Calculated properties

Crystal & Symmetry & Theory & Remark & Result \\
\hline
Cd3 Hg1 Se2 Te2 & #160 & r²SCAN & - & unit cell volume (hexagonal axes) 770.9 Å³; number of formula units Z 3 \\
Hg1 Mg1 Se2 & #26 & MS2 & - & unit cell volume 220.8 Å³; number of formula units Z 2 \\
NiAs-type TiSe & - & r2SCAN+rVV10 & - & unit cell volume 68.09 Å³; number of formula units Z 2 \\
NdMg7 & Pmmn & GGA-PBE & - & unit cell volume (Z = 2) 393.3 Å³ \\
Ba9 Ga4 & #87 & r²SCAN & - & unit cell volume 1076 Å³; number of formula units Z 2 \\
Ni1 Ti1 V1 & #63 & r²SCAN & - & unit cell volume (24 atoms) 325.4 Å³ \\
Mg1 Sr4 Zn3 & #141 & r²SCAN & - & unit cell volume 988.7 Å³; number of formula units Z 4 \\
Li2 Np1 Pu1 S4 & #10 & r²SCAN & - & unit cell volume (8 atoms) 172.9 Å³ \\
Ge2 Ir1 Ni2 Si1 & #99 & GGA-PBEsol & - & unit cell volume (6 atoms) 81.29 Å³ \\
Cd2SeTe & P3m1 & PET-OMAD-S (machine-learned potential) & - & unit cell volume 498.2 Å³; number of formula units Z 4 \\
Gd1 Ge1 Re4 Si1 & #38 & r²SCAN & - & unit cell volume (Z = 2) 238.3 Å³ \\
ErAs & Fm-3m & r²SCAN & not the ground state & unit cell volume (Z = 4) 193.6 Å³ \\